Calculated properties

With r2SCAN+rVV10, we obtain for orthorhombic Sr5Al2Sb6 (Pbam, No. 55) an energy above hull of 0.0 meV/atom, a cohesive energy of 3.61 eV/atom, a density of 4.80 g/cm³ and a formation energy with spin-orbit coupling of -0.993 eV/atom. Measurements on Sr5Al2Sb6 (orthorhombic, Pnma) find a density of 4.83 g/cm³ (X-ray density).
With r2SCAN+rVV10, we obtain for a BN(0001) [P6_3/mmc]/TiAl(101) [P4/mmm] stack (remark: this method missed its lab check) a static permittivity of the film's bulk crystal along the normal of 3.34 and an electronic permittivity of the film's bulk crystal along the normal of 2.77.